{"formula": "hexagonal ordered In0.5Al0.5O", "sg": "P63/mmc, #194", "xc": "PBEsol", "volume of the conventional unit cell (8 atoms) [Å³]": 93.62}
{"formula": "hexagonal Sr3BiN", "sg": "P63/mmc, #194", "xc": "r2SCAN+rVV10", "volume of the conventional unit cell (Z = 4) [Å³]": 572.6}
{"formula": "monoclinic ScGaAl2P4", "sg": "Pm, #6", "xc": "GFN1-xTB (tight binding)", "volume of the conventional unit cell (Z = 2) [Å³]": 342.5}
{"formula": "cubic BaSr", "sg": "Fd-3m, #227", "xc": "r2SCAN", "unit cell volume [Å³]": 961.8, "number of formula units Z": 8}
{"formula": "AlGaN2", "sg": "R-3m", "xc": "PET-OMat-S (machine-learned potential)", "unit-cell volume (hexagonal axes, 12 atoms) [Å³]": 108.9, "volume per atom [Å³]": 9.074}
{"formula": "Y4Hf3O12", "sg": "P-1", "xc": "r2SCAN", "unit-cell volume [Å³]": 248.4, "number of atoms in the cell": 19}
{"formula": "cubic Na3AuO", "sg": "Pm-3m, #221", "xc": "MACE-MPA-0 (machine-learned potential)", "unit cell volume (Z = 1) [Å³]": 102.4, "volume per atom [Å³]": 20.47}
{"formula": "tetragonal Tl2CuPdCl6", "sg": "I4/mmm, #139", "xc": "r2SCAN", "cell volume (Z = 2) [Å³]": 466.4, "volume per atom [Å³]": 23.32}
{"formula": "rhombohedral sodium metaniobate", "sg": "R3c, #161", "xc": "WC", "conventional cell volume (hexagonal axes, Z = 6) [Å³]": 357.9}
{"formula": "tetragonal diiron arsenide (Fe2As)", "sg": "P4/nmm, #129", "xc": "vdW-DF3-opt2", "unit cell volume [Å³]": 74.88, "number of atoms in the cell": 6, "volume per atom [Å³]": 12.48}
{"formula": "Cs2PbHgCl6", "sg": "I4/mmm", "xc": "r2SCAN", "cell volume (Z = 2) [Å³]": 661.7, "volume per atom [Å³]": 33.08}
{"formula": "monoclinic Ca5(BO3)3F", "sg": "Cm, #8", "xc": "HSE06+D3", "conventional cell volume [Å³]": 442.8, "number of atoms in the cell": 36}